Simulation summary

| formula | functional | kn [GPa/nm] | shear stiffness per unit area [GPa/nm] | interlayer gap between outermost atomic planes [Å] |
|---|---|---|---|---|
| bilayer h-BN | r2SCAN+rVV10 | 101 | 16.0 | 3.30 |